DFT results

Compound, Space group, Method, Mean Bader charge (Sr) [e], Mean Bader charge (Au) [e], Mean Bader charge (Zn) [e], Mean Bader charge (Sb) [e]
Sr3Au2Zn2Sb4, #164, r2SCAN+rVV10, 1.44, -0.91, 0.36, -0.81